CaFe2O(BO3)2 [R32] by hybrid DFT (HSE06) => sizes of the largest moments within atomic spheres (Fe) 3.72 μB
Ag$_3$O$_2$(SeO$_4$) [Cmc2$_1$] by hybrid DFT (HSE06) => sizes of the largest moments within atomic spheres (Ag) 0.25 μB, sizes of the largest moments within atomic spheres (O) 0.23 μB
RbNa$_2$GeF$_8$ [P2/m] by hybrid DFT (HSE06) => sizes of the largest moments within atomic spheres (F) 0.48 μB
Ni$_{15}$O$_{28}$ [P$\bar{1}$] by hybrid DFT (HSE06) => sizes of the largest moments within atomic spheres (Ni) 1.68 μB, sizes of the largest moments within atomic spheres (O) 0.14 μB
TaMoS$_4$ [Cm] by hybrid DFT (HSE06) => sizes of the largest moments within atomic spheres (Mo) 0.40 μB
CuMnRuO$_6$ [P$\bar{3}$1c] by hybrid DFT (HSE06) => sizes of the largest moments within atomic spheres (Mn) 2.56 μB, sizes of the largest moments within atomic spheres (Ru) 1.47 μB, sizes of the largest moments within atomic spheres (Cu) 1.03 μB
Ti$_3$V$_2$O$_9$ [C2/c] by hybrid DFT (HSE06) => sizes of the largest moments within atomic spheres (V) 1.44 μB
CsAgYCl$_6$ [C2] by hybrid DFT (HSE06) => sizes of the largest moments within atomic spheres (Ag) 0.43 μB, sizes of the largest moments within atomic spheres (Cl) 0.13 μB
MgV$_2$O$_2$F$_6$ [P1] by hybrid DFT (HSE06) => sizes of the largest moments within atomic spheres (V) 0.76 μB, sizes of the largest moments within atomic spheres (O) 0.10 μB
AgFeZr$_2$F$_{11}$ [C2/m] by hybrid DFT (HSE06) => sizes of the largest moments within atomic spheres (Fe) 3.49 μB
K$_3$ZnMn$_2$F$_9$ [P$\bar{3}$m1] by hybrid DFT (HSE06) => sizes of the largest moments within atomic spheres (Mn) 4.24 μB
MnW(PO$_4$)$_2$ [P2$_1$/m] by hybrid DFT (HSE06) => sizes of the largest moments within atomic spheres (Mn) 4.14 μB, sizes of the largest moments within atomic spheres (W) 0.94 μB
NiCoMnF$_6$ [P4$_2$nm] by hybrid DFT (HSE06) => sizes of the largest moments within atomic spheres (Mn) 4.25 μB, sizes of the largest moments within atomic spheres (Co) 2.65 μB, sizes of the largest moments within atomic spheres (Ni) 1.76 μB
Li$_2$TlCrBr$_6$ [R3] by hybrid DFT (HSE06) => sizes of the largest moments within atomic spheres (Cr) 2.94 μB
Mg$_2$InIrO$_6$ [R3] by hybrid DFT (HSE06) => sizes of the largest moments within atomic spheres (Ir) 0.89 μB, sizes of the largest moments within atomic spheres (O) 0.23 μB
MnCr2TaO8 [Cmmm] by hybrid DFT (HSE06) => sizes of the largest moments within atomic spheres (Mn) 2.57 μB, sizes of the largest moments within atomic spheres (Cr) 2.16 μB, sizes of the largest moments within atomic spheres (O) 0.37 μB